First-principles data

Task: estimate the r2SCAN result for LaGa$_2$ [I4$_1$/amd].
Answer: conventional cell volume 285.5 Å³ and number of atoms in the cell 12